First-principles data

Formula, Symmetry, Case, Theory, Remark, Result
CdMnSnO4, P4122, temperature: 300, Boltzmann equation in r2SCAN+U, -, "mean width of the phonons, as a share of their frequency, at 300 K by the Boltzmann equation in r2SCAN+U 2.00 %; share of the lattice thermal conductivity that is tunnelling between modes at 300 K by the Boltzmann equation in r2SCAN+U 6.00 %"
Ca2V(HPO4)2(PO4)·H2O, "C2/c, no. 15", -, r2SCAN+U, -, effective density of valence states at 300 K 9.2e+20 per cm³; distance to the next valence band of its spin 0.00 eV; distance to the valence top of the other spin 1.46 eV
GaSbTa6, "Pm-3, no. 200", -, r²SCAN, -, formation energy -0.14 eV per atom
Al2NiSc, "Cmcm, no. 63", -, r²SCAN, -, phonon energy below which half of the resistivity at 77 K lies 20 meV
GeKLuS3, "P21/m, no. 11", -, r2SCAN+rVV10, -, nearest neighbours (Ge–S) 2.31 Å; nearest neighbours (Lu–S) 2.63 Å; nearest neighbours (K–S) 3.17 Å
AuIrNbZn, "P4mm, no. 99", -, r²SCAN, -, states at the Fermi level per eV per atom of its element (Nb 4d) 0.92; states at the Fermi level per eV per atom of its element (Ir 5d) 0.34; states at the Fermi level per eV per atom of its element (Au 5d) 0.10; states at the Fermi level per eV per atom of its element (Zn 3d) 0.010
CaLa2ScTe4, "P2/m, no. 10", -, r2SCAN+rVV10, -, interband ε2 (0.5 eV) 20; interband ε2 (0.75 eV) 5.1; interband ε2 (1 eV) 3.1; interband ε2 (1.25 eV) 2.7; interband ε2 (1.5 eV) 2.4; interband ε2 (2 eV) 2.3
Nb3Te4, "P63/m, no. 176", evaluated at temperature T = 600 K, r2SCAN+rVV10, -, median speed (heat carriers along the best direction) 1.7 km/s; median lifetime (heat carriers along the best direction) 6.0 ps
Cd2Mg2Se3Te, "C2, no. 5", -, r2SCAN+rVV10, -, volume 28.7 Å³ per atom
amorphous Si54Mg26Ti20 oxide, -, -, r2SCAN+rVV10, a learned potential made the glass, density 2.834 g/cm³; Young's modulus 86.967 GPa; mean coordination of the cations 4.472; mean bond length 1.809 Å; formation energy -3.029 eV/atom
Sn2Ti, "Fddd, no. 70", -, r²SCAN, -, shear modulus 38 GPa; Young's modulus 96 GPa
B12CaSn, "Fm-3m, no. 225", -, r²SCAN, -, shear modulus 85.4 GPa; Young's modulus 217 GPa; Poisson ratio 0.27; density 3.31 g/cm³; hydrostatic bulk modulus 156 GPa; universal anisotropy index 3.4
La5CoAg, C2/c, -, r²SCAN, -, "electrons per atom (filled shells, Ag 4d) 9.7; band centre from the Fermi level (filled shells, Ag 4d) -4.88 eV"
GaIrTi6 (1 1 1), "Pm-3, no. 200", -, r²SCAN, -, surface energy 2.04 J/m²
MgRb2Se4Si, "I-42m, no. 121", -, TASK, -, hole mass (harmonic mean over directions) 1.643 m_e
LaPt2Zn2, I4/mmm, -, PBEsol with spin–orbit coupling, -, resistivity rise at 300 K 0.34 % per K; resistivity at 77 K 5.6 μΩ cm; resistivity of 8nm wire along best of three axes at 300 K 35 μΩ cm; current weighted mean free path at 300 K 6.0 nm; Drude lifetime at 300 K 8.7 fs; electronic thermal conductivity by Wiedemann Franz at 300 K 29 W/(m K)
HgTe2Zn, "P-4m2, no. 115", electrons, HSE06 with spin–orbit coupling, -, "highest power factor over relaxation time (with a coefficient of at least 100 microvolt per K, 600 K) 2.6 ×10¹⁰ W/(m K² s); highest power factor over relaxation time (with a coefficient of at least 100 microvolt per K, 900 K) 5.4 ×10¹⁰ W/(m K² s)"
O4SnZr, "I-4m2, no. 119", -, r²SCAN, -, vibrational free energy (50 K) 69 meV/atom; vibrational free energy (100 K) 67 meV/atom; vibrational free energy (200 K) 59 meV/atom; vibrational free energy (298 K) 44 meV/atom; vibrational free energy (600 K) -39 meV/atom; vibrational free energy (1000 K) -205 meV/atom
GaZn2Zr, "I4/mmm, no. 139", -, PET-OMAD-S (machine-learned potential), -, lowest optical phonon at the zone centre (negative if imaginary) 18.78 cm⁻¹
PdRh2Sr8, "P-1, no. 2", -, r²SCAN, -, states at the Fermi level 0.56 per eV per atom
P63/mmc Os(10-10) on Pm-3m BaZrO3(100), -, -, r2SCAN+rVV10 with HSE06 band edges, this method failed a lab check: a barrier's change between two metals on one substrate, electron barrier 2.06 eV; hole barrier 2.62 eV
GeSe, "Cmcm, no. 63", -, r2SCAN+rVV10, -, hole density of states mass 0.44 m_e; effective density of valence states at 300 K 7.3e+18 per cm³; distance to the next valence band 1.13 eV
BaIr2Ti2, "I4/mmm, no. 139", -, HSE, -, computed band gap 0.00 eV
Au4PdSr, "P-6m2, no. 187", -, r²SCAN, -, net magnetic moment 0.00 μB per atom
CaAl2Ge2O8, P-3, at 300 K, r²SCAN, -, median free path (heat carriers) 48 nm; median speed (heat carriers) 3.1 km/s; median lifetime (heat carriers) 12 ps
monoclinic ZrO2, P21/c, Ca on Zr's site next to La on Zr's site, HSE, -, binding energy (positive if they attract) (Fermi level at mid-gap) -0.23 eV; binding energy (positive if they attract) (Fermi level at the conduction band's bottom) -0.23 eV
PbTe(100) [Fm-3m] deposited on ZnWO4(111) [P2/c], -, -, r2SCAN+rVV10, -, work of separation 0.447 J/m²; shortest distance across 2.49 Å; interface dipole -0.923 eV
Co2HfNiO6, "R3, no. 146", biaxially strained by +2.4% in the (0001) plane, GGA-PBEsol, -, volume 9.6 Å³ per atom
Nb14PdRh, "Cmmm, no. 65", -, r²SCAN, -, states at the Fermi level 0.89 per eV per atom
Cd3Cl8Hg, "R-3m, no. 166", self-trapped electron, r2SCAN+rVV10, -, trapping energy 0.49 eV; level below conduction band 1.62 eV; distortion energy 1.13 eV
SrCaGa2Si2, P63/mmc, -, r²SCAN, -, superconducting gap 1.3 meV; gap spread 67 %; London penetration depth 91 nm; coherence length 34 nm; Sommerfeld coefficient with phonon enhancement 13 mJ/(K² mol of formula units); states of both spins at Fermi level 0.43 per eV per atom
BiInO2Sc, "I4mm, no. 107", biaxially strained by -2.4% in the (001) plane, MACE-MPA-0 (machine-learned potential), -, lowest optical phonon at the zone centre (negative if imaginary) 14.31 cm⁻¹